Calculated properties

1. amorphous Zr48Al31Hf21 oxynitride with 29% N: r2SCAN+rVV10 (remark: a learned potential made the glass; this method failed its lab check; its conductivities tend to be low) Allen-Feldman thermal conductivity at 600 K 1.14 W m-1 K-1
2. a-B0.705N0.295:H (22 at.% H, 2.413 g/cc): r2SCAN+rVV10 (remark: a learned potential made the glass; this method failed its lab check; its conductivities tend to be low) Allen-Feldman thermal conductivity at 100 K 0.443 W m-1 K-1, Allen-Feldman thermal conductivity at 150 K 0.786 W m-1 K-1, Allen-Feldman thermal conductivity at 200 K 1.11 W m-1 K-1, Allen-Feldman thermal conductivity at 250 K 1.38 W m-1 K-1, Allen-Feldman thermal conductivity at 400 K 1.94 W m-1 K-1, Allen-Feldman thermal conductivity at 500 K 2.15 W m-1 K-1
3. amorphous Ge39Se54Te7: r2SCAN+rVV10 (remark: a learned potential made the glass; this method failed its lab check; its conductivities tend to be low) Allen-Feldman thermal conductivity at 100 K 0.140 W m-1 K-1, Allen-Feldman thermal conductivity at 150 K 0.149 W m-1 K-1, Allen-Feldman thermal conductivity at 200 K 0.153 W m-1 K-1, Allen-Feldman thermal conductivity at 250 K 0.156 W m-1 K-1, Allen-Feldman thermal conductivity at 400 K 0.158 W m-1 K-1, Allen-Feldman thermal conductivity at 500 K 0.159 W m-1 K-1
4. a-B–C (28 at.% B and 72 at.% C, 2.901 g/cc): r2SCAN+rVV10 (remark: a learned potential made the glass; this method failed its lab check; its conductivities tend to be low) Allen-Feldman thermal conductivity at 100 K 0.454 W m-1 K-1, Allen-Feldman thermal conductivity at 150 K 0.882 W m-1 K-1, Allen-Feldman thermal conductivity at 200 K 1.32 W m-1 K-1, Allen-Feldman thermal conductivity at 250 K 1.71 W m-1 K-1, Allen-Feldman thermal conductivity at 400 K 2.54 W m-1 K-1, Allen-Feldman thermal conductivity at 500 K 2.85 W m-1 K-1